{"compound": "FeGaLa2O6", "space_group": "R-3", "method": "r²SCAN+rVV10", "remark": "not the ground state", "cell volume (hexagonal axes) [Å³]": 356.5, "number of atoms in the cell": 30, "volume per atom [Å³]": 11.88}
{"compound": "MoNa3N3", "space_group": "Pc", "method": "SCAN", "cell volume (14 atoms) [Å³]": 216.3, "volume per atom [Å³]": 15.45}
{"compound": "Pd3IrMg4", "space_group": "P4/mmm", "method": "DFT-r2SCAN", "cell volume (8 atoms) [Å³]": 122.7}
{"compound": "TaNO", "space_group": "I41md", "method": "DFT-HSE06", "cell volume (12 atoms) [Å³]": 156.3}
{"compound": "ZnAgAu2Sc2Mg2", "space_group": "P-4m2", "method": "DFT-PBEsol", "cell volume [Å³]": 142.7, "number of formula units Z": 1}
{"compound": "PtTaF6", "space_group": "C2/m", "method": "r²SCAN+rVV10", "cell volume [Å³]": 229.9, "number of formula units Z": 2, "volume per atom [Å³]": 14.37}
{"compound": "AuAgTa3", "space_group": "I4mm", "method": "r²SCAN+SOC", "cell volume [Å³]": 174.8, "number of formula units Z": 2, "volume per atom [Å³]": 17.48}
{"compound": "cubic ZrN", "method": "rev-vdW-DF2", "cell volume (8 atoms) [Å³]": 97.11}
{"compound": "Ge4Si", "space_group": "R3m", "method": "DFT-r2SCAN", "cell volume (hexagonal axes, 30 atoms) [Å³]": 666.1}
{"compound": "tetragonal SiS2", "method": "PET-OMat-S+D3(BJ) (machine-learned potential)", "cell volume (12 atoms) [Å³]": 256.0, "volume per atom [Å³]": 21.33}
{"compound": "hcp Al", "method": "DFT-PBEsol", "cell volume [Å³]": 32.63, "number of atoms in the cell": 2, "volume per atom [Å³]": 16.31}
{"compound": "SrIrO3", "space_group": "Cmcm", "method": "DFT-r2SCAN", "cell volume (20 atoms) [Å³]": 246.0}
{"compound": "AlZn2NaS4", "space_group": "I-4", "method": "DFT-r2SCAN", "cell volume (Z = 2) [Å³]": 337.1}
{"compound": "NaPd3H", "space_group": "Pm-3m", "method": "DFT-r2SCAN", "cell volume [Å³]": 65.50, "number of formula units Z": 1}
{"compound": "Hg2LiNaTe2", "space_group": "P-3m1", "method": "DFT-PBE", "cell volume (6 atoms) [Å³]": 169.3, "volume per atom [Å³]": 28.21}
{"compound": "GeC3F", "space_group": "P-3m1", "method": "r²SCAN+rVV10", "cell volume (10 atoms) [Å³]": 151.1}
{"compound": "Cr2SeS", "space_group": "C2", "method": "DFT-r2SCAN", "cell volume [Å³]": 144.8, "number of formula units Z": 2}
{"compound": "Ga5Sb3Te3", "space_group": "Pmm2", "method": "DFT-HSE06", "cell volume (11 atoms) [Å³]": 337.3}
{"compound": "O1-NiO2", "method": "rev-vdW-DF2", "cell volume [Å³]": 29.52, "number of atoms in the cell": 3}
{"compound": "PdCo2Ti3Si3", "space_group": "Amm2", "method": "BLYP", "cell volume [Å³]": 255.1, "number of formula units Z": 2, "volume per atom [Å³]": 14.17}
{"compound": "InGaSSe", "space_group": "R3m", "method": "PET-OMat-S (machine-learned potential)", "cell volume (hexagonal axes) [Å³]": 283.1, "number of atoms in the cell": 12, "volume per atom [Å³]": 23.59}
{"compound": "Pd5La", "space_group": "P6/mmm", "method": "PET-OMAD-S (machine-learned potential)", "cell volume [Å³]": 109.1, "number of atoms in the cell": 6}
{"compound": "Sn2MnO6", "space_group": "P42/mnm", "method": "DFT-r2SCAN", "cell volume [Å³]": 200.0, "number of formula units Z": 2}
{"compound": "calcite-type MgCO3", "method": "RPBE", "cell volume (hexagonal axes) [Å³]": 301.8, "number of formula units Z": 6}
{"compound": "Sn4GeC3", "space_group": "P-43m", "method": "DFT-PBEsol", "cell volume (Z = 1) [Å³]": 149.1}
{"compound": "RhTcYB2", "space_group": "Fdd2", "method": "DFT-r2SCAN", "cell volume (40 atoms) [Å³]": 580.0, "volume per atom [Å³]": 14.50}
{"compound": "Bi3SBr7", "space_group": "P3m1", "method": "r²SCAN+D4", "cell volume [Å³]": 374.2, "number of formula units Z": 1, "volume per atom [Å³]": 34.02}
{"compound": "SnCdHf4C2", "space_group": "P-6m2", "method": "SevenNet-l3i5 (machine-learned potential)", "cell volume [Å³]": 142.3, "number of atoms in the cell": 8}
{"compound": "Ga2InPAs2", "space_group": "I-4m2", "method": "MACE-MPA-0 (machine-learned potential)", "cell volume [Å³]": 295.1, "number of formula units Z": 2}
{"compound": "NbLuCa2O6", "space_group": "P21/c", "method": "DFT-r2SCAN", "cell volume (20 atoms) [Å³]": 255.6, "volume per atom [Å³]": 12.78}
{"compound": "TiSSe4O12", "space_group": "P-1", "method": "MACE-MPA-0 (machine-learned potential)", "cell volume [Å³]": 263.2, "number of atoms in the cell": 18}
{"compound": "ZnAgRbTe2", "space_group": "P21/c", "method": "r²SCAN+rVV10", "cell volume [Å³]": 1188, "number of formula units Z": 8}